DFT results

YZnSn [P63/mmc], wavelength: 633, thickness: 10 / r²SCAN+rVV10 / least plasma energy over polarisations 1.69 eV / ratio of the second-greatest to the greatest of the three principal plasma energies 1 / reflectance at 633 nm 58 % / plasmonic quality −ε1/ε2 at 633 nm 0.00 / lightness L* 78 / redness a* 4